Computed values

We ran PBE on FePd [No. 187] (remark: another spin order may be lower) and found that its net moment is 3.22 μB/formula unit.
When LaAg4In3(SeO4)8 [No. 12] is calculated with r2SCAN, the net moment is 0.00 μB/formula unit.